Computed values

DFT (r2SCAN) run on Fe₀.₈₅Co₀.₀₅B₀.₀₅P₀.₀₅ metallic glass (remark: a learned potential made the glass; some cells are partly ordered) finished: vibrational contribution to the entropy at room temperature = 3.44 k_B per atom, zero point energy E_ZP = 39.8 meV/atom
DFT (r2SCAN) run on Fe₀.₆₄Ta₀.₁B₀.₂₆ metallic glass (remark: a learned potential made the glass) finished: vibrational contribution to the entropy at room temperature = 2.98 k_B per atom, zero point energy E_ZP = 51.4 meV/atom
r2SCAN+rVV10 run on a-Ge₀.₁₂Sb₀.₁₉Te₀.₂₈Se₀.₄₁ (remark: a learned potential made the glass) finished: vibrational contribution to the entropy at room temperature = 5.47 k_B per atom, zero point energy E_ZP = 22.3 meV/atom
r2SCAN+rVV10 run on a-Ag₀.₁₅Si₀.₂₁Te₀.₅₆Se₀.₀₈ (remark: a learned potential made the glass) finished: vibrational contribution to the entropy at room temperature = 5.29 k_B per atom, zero point energy E_ZP = 25.9 meV/atom
r2SCAN+rVV10 run on a-SiAlOxNy (Si:Al = 93:7, O:N = 65:35) (remark: a learned potential made the glass) finished: vibrational contribution to the entropy at room temperature = 1.48 k_B per atom, zero point energy E_ZP = 106 meV/atom
r2SCAN+rVV10 run on a-H-Si-B-C (37 at.% Si, 18 at.% B and 5 at.% C, balance H, 2.195 g/cm3) (remark: a learned potential made the glass; the alloy has partly unmixed) finished: vibrational contribution to the entropy at room temperature = 1.38 k_B per atom, zero point energy E_ZP = 156 meV/atom
r2SCAN+rVV10 run on a-As₀.₀₇Sb₀.₀₉Se₀.₈₄ (remark: a learned potential made the glass) finished: vibrational contribution to the entropy at room temperature = 5.36 k_B per atom, zero point energy E_ZP = 23.8 meV/atom
r2SCAN+rVV10 run on a-Ta₀.₄₇Bi₀.₁₉Hf₀.₁₈Ti₀.₁₆O₂.₁₄ (remark: a learned potential made the glass) finished: vibrational contribution to the entropy at room temperature = 2.57 k_B per atom, zero point energy E_ZP = 67.9 meV/atom
r2SCAN+rVV10 run on amorphous Sb17Se73S10 (remark: a learned potential made the glass) finished: vibrational contribution to the entropy at room temperature = 5.26 k_B per atom, zero point energy E_ZP = 24.6 meV/atom
DFT (r2SCAN) run on Fe₀.₆₁Co₀.₁₆Si₀.₁₁B₀.₁₂ metallic glass (remark: a learned potential made the glass) finished: vibrational contribution to the entropy at room temperature = 3.09 k_B per atom, zero point energy E_ZP = 46.5 meV/atom
r2SCAN+rVV10 run on a-Ge₀.₃₂Sb₀.₃₂Se₀.₃₆ (remark: a learned potential made the glass) finished: vibrational contribution to the entropy at room temperature = 5.09 k_B per atom, zero point energy E_ZP = 24.2 meV/atom
r2SCAN+rVV10 run on a-SiYAlBOxNy (Si:Y:Al:B = 43:26:24:7, O:N = 80:20) (remark: a learned potential made the glass) finished: vibrational contribution to the entropy at room temperature = 1.82 k_B per atom, zero point energy E_ZP = 93.3 meV/atom
DFT (r2SCAN) run on Zr₀.₅₁Mo₀.₄₉ metallic glass (remark: a learned potential made the glass) finished: vibrational contribution to the entropy at room temperature = 4.46 k_B per atom, zero point energy E_ZP = 26.8 meV/atom
r2SCAN+rVV10 run on a-Ta₀.₈₉Y₀.₁₁O₂.₃₉ (remark: a learned potential made the glass) finished: vibrational contribution to the entropy at room temperature = 2.49 k_B per atom, zero point energy E_ZP = 70.7 meV/atom
r2SCAN+rVV10 run on amorphous Al67Zr27Nb6 oxide (remark: a learned potential made the glass) finished: vibrational contribution to the entropy at room temperature = 1.80 k_B per atom, zero point energy E_ZP = 83.1 meV/atom
r2SCAN+rVV10 run on a-Al₀.₆₉Si₀.₂₆B₀.₀₅O₁.₆₃ (remark: a learned potential made the glass) finished: vibrational contribution to the entropy at room temperature = 1.60 k_B per atom, zero point energy E_ZP = 97.1 meV/atom